First-principles data

SrCa₂Cu₂Ge₂ (#166) by r2SCAN => energy above hull (E_hull) 60 meV/atom, cohesive energy per atom 3.55 eV atom⁻¹, N(EF) 0.32 per eV per atom, unrenormalised electronic heat capacity coefficient 5.25 mJ/(mol K²), ρ_calc 4.44 g/cm3
Sc₃Ni₄B₄C₃ (#139) by r2SCAN => energy above hull (E_hull) 0.0 meV/atom, cohesive energy per atom 6.19 eV atom⁻¹, N(EF) 0.20 per eV per atom, unrenormalised electronic heat capacity coefficient 6.7 mJ/(mol K²), ρ_calc 5.15 g/cm3